Simulation summary

[r2SCAN+rVV10] Nb2Co (space group I4/mcm): DOS within ~0.2 eV of E_F = 0.850 states/eV per atom
[r²SCAN] LaAgP4O12 (space group P2_1/c, No. 14): average Ag Bader charge = 0.76 e, average La Bader charge = 2.38 e, average P Bader charge = 3.88 e, average O Bader charge = -1.55 e
[r²SCAN] Tm4Ir7Ge6 (space group Im-3m, No. 229): unscreened plasma energy of the conduction electrons = 2.62 eV, lowest plasmon energy = 17.83 eV, solar absorptance at zero transmittance = 54 %, luminous transmittance T_lum for a 10 nm thin film = 20 %, average interband ε₂ between 800 and 2500 nm = 11
[r²SCAN] Ca2ZnF8 (space group P-1, No. 2): formation energy = -2.94 eV per atom